[r²SCAN with spin–orbit coupling] Ta2WFe [Fm-3m]: W orbital moment for magnetization along the c axis = -0.002 Bohr magnetons, Fe orbital moment for magnetization along the c axis = 0.072 Bohr magnetons, m_orb(W) for M ∥ a = -0.012 Bohr magnetons, m_orb(Fe) for M ∥ a = 0.088 Bohr magnetons
[r²SCAN with spin–orbit coupling] Ti3FeCo2 [P4/mmm]: Co orbital moment for magnetization along the c axis = 0.040 Bohr magnetons, m_orb(Co) for M ∥ a = 0.040 Bohr magnetons
[r²SCAN with spin–orbit coupling] CrNiRhIr [Pmm2]: orbital moment μL of Cr for b-axis magnetisation = 0.005 Bohr magnetons, orbital moment μL of Ni for b-axis magnetisation = 0.070 Bohr magnetons, Cr orbital moment for magnetization along the c axis = 0.035 Bohr magnetons
[r²SCAN with spin–orbit coupling] FePd9In2 [P4/mmm]: m_orb(Fe) for M ∥ a = 0.050 Bohr magnetons
[r²SCAN with spin–orbit coupling] Fe2Rh5Cu [I4/mmm]: Cu orbital moment for magnetization along the c axis = 0.008 Bohr magnetons
[r²SCAN with spin–orbit coupling] V2Rh3In [P4/mmm]: V orbital moment for magnetization along the c axis = 0.006 Bohr magnetons
[r²SCAN with spin–orbit coupling] Nb2Fe3Ru [R-3m]: Nb orbital moment for magnetization along the c axis = -0.001 Bohr magnetons, Fe orbital moment for magnetization along the c axis = 0.047 Bohr magnetons, m_orb(Nb) for M ∥ a = -0.003 Bohr magnetons, m_orb(Fe) for M ∥ a = 0.053 Bohr magnetons
[r²SCAN with spin–orbit coupling] TiCr3Al2C2 [P3m1]: m_orb(Ti) for M ∥ [0.50 1 0.12] = -0.004 Bohr magnetons